First-principles data

| Crystal | Symmetry | Theory | Result |
|---|---|---|---|
| CoSb₆Te₂ | P6̄2m | DFT-PBEsol | unit cell volume 237.6 Å³; number of atoms in the cell 9 |
| Ba₄Hf₂ZrPbO₁₂ | I4/mmm | SevenNet-l3i5+D3(BJ) (machine-learned potential) | unit-cell volume (40 atoms) 601.9 Å³ |
| AlGaPAs | Pmc2₁ | PET-MAD-S 1.6 (machine-learned potential) | cell volume V (8 atoms) 173.1 Å³ |
| Tm₂Mn₁₂InSn₁₁ | P6̄m2 | DFT-r2SCAN | cell volume V 507.0 Å³; number of formula units Z 1 |
| CsYCdBr₆ | P312 | r2SCAN+rVV10 | volume of the conventional unit cell 355.7 Å³; number of formula units Z 1; volume per atom 39.52 Å³ |
| ZrNbSi₄ | P2/c | SevenNet-0 (machine-learned potential) | conventional cell volume (Z = 2) 188.9 Å³ |
| Mg₃AlN₃ | P4/mmm | DFT-PBEsol | volume of the conventional unit cell (7 atoms) 82.62 Å³ |
| NbRe | Pm-3m | DFT-r2SCAN | unit cell volume (2 atoms) 32.48 Å³; volume per atom 16.24 Å³ |